Simulation summary

When the In0.1875Al0.8125As0.4375P0.5625/AlP0.3125As0.6875 heterojunction on a (001) GaAs substrate is calculated with HSE06 + SOC, the band offset CBM(AlAs0.6875P0.3125) − CBM(In0.1875Al0.8125As0.4375P0.5625) is -0.045 eV, the band offset VBM(In0.1875Al0.8125As0.4375P0.5625) − VBM(AlAs0.6875P0.3125) is -0.031 eV, the calculated energy gap of In0.1875Al0.8125As0.4375P0.5625 is 2.006 eV and the calculated energy gap of AlP0.3125As0.6875 is 1.930 eV.
We ran DFT (r2SCAN) on the (110) surface plane of cubic perovskite CdCsF3 (outermost layer a half layer of F, subsurface CsCdF, from the bulk band edges) and found that its E_vac − E_CBM is 3.65 eV.
When NbAlO4 (Cmmm, #65) ([100] axis strained uniaxially by +1.5%) is calculated with SCAN+rVV10, the calculated E_gap is 1.77 eV.
We ran DFT (r2SCAN) on Pt3Ca2O8 (R-3m, #166) and found that its shortest Pt–O bond length is 2.03 Å and its shortest Ca–O bond length is 2.29 Å.
When AgZrGe2O7 (C2) is calculated with DFT (r2SCAN), the shortest Ge–O bond length is 1.73 Å, the shortest Zr–O bond length is 2.00 Å and the shortest Ag–O bond length is 2.20 Å.
We ran r2SCAN + SOC on p-type transport in trigonal LaF3 and found that its thermopower at 900 K for a doping level of 1e+18 cm⁻³ is 829 uV/K, its thermopower at 900 K for a doping level of 1e+19 cm⁻³ is 631 uV/K, its thermopower at 900 K for a doping level of 1e+20 cm⁻³ is 433 uV/K and its thermopower at 900 K for a doping level of 1e+21 cm⁻³ is 240 uV/K.
We ran r2SCAN+U on KNiS2O8 (P-3, #147) and found that its DOS effective mass md* of the conduction band is 6.2 m_e, its conduction-band effective DOS at 300 K is 3.9e+20 per cm³, its energy distance to the next-lowest conduction band with the same spin orientation is 3.12 eV, its mh* is 4.5 m_e, its valence-band density-of-states effective mass is 4.1 m_e and its effective density of states in the valence band at 300 K is 2.1e+20 per cm³.
When WTa2Hf3N6 (P3m1, #156) ([11-20] axis strained uniaxially by +3%) is calculated with DFT (PBEsol), the near-Fermi-level density of states (DOS, window half-width ≈ 0.4 eV) is 0.341 states/eV per atom, the total energy per atom referenced to zero strain is 13.57 meV/atom and the uniaxial tensile stress (negative in compression) is 13.44 GPa.
We ran DFT (r2SCAN) on Rh2CaB2N (I4/mmm, #139) and found that its Im ε_inter at ħω = 0.5 eV is 5.7, its Im ε_inter at ħω = 0.75 eV is 10, its Im ε_inter at ħω = 1 eV is 14, its Im ε_inter at ħω = 1.25 eV is 14, its Im ε_inter at ħω = 1.5 eV is 18 and its Im ε_inter at ħω = 2 eV is 16.
We ran DFT (r2SCAN) on the 193Ir Mössbauer effect in Ir6ZrHf (P4/mmm, #123) and found that its mean isomer shift δ with respect to metallic iridium is 0.57 mm/s.
We ran DFT (PBE) on YB6 (Pm-3m) and found that its shear modulus of a randomly oriented polycrystal is 77.9 GPa, its polycrystalline Young's modulus E is 203 GPa, its Poisson's ratio (polycrystalline average) is 0.304, its elastic modulus C11 is 458 GPa, its elastic modulus C12 is 30.5 GPa and its elastic modulus C13 is 30.5 GPa. Experiment gives it a Young's modulus of 383 GPa.
We ran r2SCAN+rVV10 on C24H16Cu4N30 (P-1, #2) and found that its electron effective mass m* (in-plane) is 25 m_e, its DOS effective mass md* of the conduction band is 9.7 m_e, its conduction-band effective DOS at 300 K is 7.5e+20 per cm³, its energy distance to the next-lowest conduction band with the same spin orientation is 0.00 eV, its separation between Ec↑ and Ec↓ is 0.26 eV and its mh* is 32 m_e.
We ran hybrid DFT (HSE06) on Sr4BaN2Se2 (C2/m, #12) and found that its calculated E_gap is 1.56 eV.
We ran r2SCAN + SOC on Ga2Ir2Co2MnTi (P-4m2, #115) and found that its Ti orbital moment for magnetization along the c axis is 0.000 μ_B.
We ran HSE06 + SOC on conduction electrons in PbSe (Cmcm, #63) and found that its maximum power factor per unit relaxation time (PF/τ) for Seebeck magnitudes ≥ 100 μV/K at 300 K is 15 ×10¹⁰ W/(m K² s).
We ran r2SCAN with HSE06 band edges on Li on Ca's site in Ba2CaTeO6 (Fm-3m) (remark: further charges may be stable) and found that its zero-phonon energy for electron capture at a centre of charge 0 is 4.42 eV, its lattice relaxation energy for electron capture by the 0 charge state is 1.20 eV, its mean phonon energy Eph for capture of an electron by the 0 charge state is 52 meV, its lower-bound Huang-Rhys factor for capture of an electron by the defect with charge 0 is 23.2, its classical energy barrier to non-radiative electron capture by the defect in charge state 0 is 2.16 eV and its peak photon energy emitted if electron capture by the 0 charge state is radiative is 3.22 eV.